Crystal	Space group	Functional	Result
Fe<sub>5</sub>Si<sub>2</sub>B	I4/mcm, tetragonal	DFT-r2SCAN	volume of the unit cell 335.7 Å³; number of atoms in the cell 32; volume per atom 10.49 Å³
BiScS<sub>3</sub>	P2<sub>1</sub>/m, monoclinic	PET-OMat-S (machine-learned potential)	cell volume (10 atoms) 260.1 Å³
Mg<sub>3</sub>BeS<sub>3</sub>Se	R3m, rhombohedral	PET-OMAD-S (machine-learned potential)	unit cell volume (hexagonal axes, 24 atoms) 508.1 Å³; volume per atom 21.17 Å³
Fe<sub>2</sub>LaP<sub>2</sub>	I4/mmm, tetragonal	DFT-PBEsol	cell volume V 152.8 Å³; number of atoms in the cell 10
CdAgKS<sub>2</sub>	P2/c, monoclinic	DFT-PBEsol	unit cell volume 255.1 Å³; number of atoms in the cell 10
Ti<sub>3</sub>YSb<sub>4</sub>	Fmmm, orthorhombic	r²SCAN+rVV10	conventional cell volume (Z = 8) 1379 Å³
Sn2RuSe6	P21/m	r²SCAN+rVV10	unit cell volume 435.2 Å³; number of formula units Z 2
IrAgCs<sub>2</sub>Cl<sub>6</sub>	Fm-3m, cubic	r²SCAN+rVV10	unit cell volume 1036 Å³; number of formula units Z 4
ThCl<sub>2</sub>F<sub>2</sub>	C2/m, monoclinic	DFT-r2SCAN	unit cell volume (100 atoms) 2212 Å³
NbCa<sub>2</sub>O<sub>4</sub>	Pbam, orthorhombic	DFT-r2SCAN	unit cell volume 179.9 Å³; number of formula units Z 2; volume per atom 12.85 Å³
ZnMg<sub>2</sub>O<sub>3</sub>	P2<sub>1</sub>/m, monoclinic	SevenNet-l3i5+D3(BJ) (machine-learned potential)	cell volume (Z = 2) 114.4 Å³
ZrNb<sub>4</sub>C<sub>3</sub>	P6<sub>3</sub>/mmc, hexagonal	MACE-MPA-0 (machine-learned potential)	unit cell volume 221.5 Å³; number of formula units Z 2; volume per atom 13.84 Å³
Pb<sub>6</sub>Se<sub>2</sub>S<sub>3</sub>	C2, monoclinic	DFT-HSE06	unit cell volume 635.8 Å³; number of formula units Z 2
Cr<sub>4</sub>TaTi	F-43m, cubic	MACE-MPA-0 (machine-learned potential)	volume of the unit cell (24 atoms) 330.0 Å³
Al<sub>4</sub>Si<sub>2</sub>SeS	Aem2, orthorhombic	DFT-PBEsol	unit cell volume 717.5 Å³; number of formula units Z 4; volume per atom 22.42 Å³
Fe7Co	Pmmm	DFT-PBEsol	unit cell volume 87.40 Å³; number of formula units Z 1
Ti<sub>2</sub>Ba<sub>3</sub>O<sub>7</sub>	I4/mmm, tetragonal	DFT-HSE06	unit cell volume 339.0 Å³; number of atoms in the cell 24; volume per atom 14.13 Å³
LaAgSi	I41md	rMS-RPBEl	cell volume (Z = 4) 285.1 Å³
Cu<sub>5</sub>Ni<sub>2</sub>	C2/m, monoclinic	DFT-PBEsol	unit cell volume (14 atoms) 153.7 Å³
InScFr<sub>2</sub>I<sub>6</sub>	Fm-3m, cubic	r²SCAN+D3(BJ)-ATM	unit cell volume 1859 Å³; number of formula units Z 4; volume per atom 46.48 Å³
CdZnSb4	F222	r²SCAN+rVV10	volume of the unit cell 701.3 Å³; number of atoms in the cell 24
Np<sub>3</sub>Rb<sub>2</sub>O<sub>10</sub>	I4/mmm, tetragonal	DFT-r2SCAN	unit cell volume (30 atoms) 457.8 Å³
SnBr4	I-42m	PET-OMat-S+D3(BJ) (machine-learned potential)	conventional cell volume 367.9 Å³; number of formula units Z 2
M'-type TaYO<sub>4</sub>	-	DFT-HSE06	unit cell volume (12 atoms) 147.1 Å³; volume per atom 12.26 Å³